rMS-RPBEl predicts that CdIn2O6Si in R3 has a formation energy per atom of -1.6 eV atom⁻¹. r²SCAN predicts that AuMg2PtSc2Zn2 in P-4m2 has a formation energy per atom of -0.7 eV atom⁻¹. r²SCAN predicts that SSeZr in Pnma has a formation energy per atom of -1.6 eV atom⁻¹. r²SCAN gives BaCdO2 in P4/nmm a formation energy per atom of -2.0 eV atom⁻¹. r2SCAN+rVV10 predicts that Br4O6Os3 in Pmmm has a formation energy per atom of -0.8 eV atom⁻¹. r²SCAN gives InNbO4 in P2/c a formation energy per atom of -2.5 eV atom⁻¹. r2SCAN+rVV10 gives RbPaSe2 in R-3m a formation energy per atom of -1.5 eV atom⁻¹. GGA-PBEsol predicts that S2Se2V5 in C2/m has a formation energy per atom of -0.9 eV atom⁻¹. r²SCAN gives CrN4NbV2 in Cmmm (remark: doubtful) a formation energy per atom of -1.1 eV atom⁻¹. r2SCAN+U gives Ba3CaCu6La2O13 in Cm a formation energy per atom of -2.1 eV atom⁻¹. r²SCAN predicts that CuMnS4Sn in Imma has a formation energy per atom of -0.6 eV atom⁻¹. r2SCAN+rVV10 predicts that Ag8F6S in R-3 has a formation energy per atom of -1.0 eV atom⁻¹.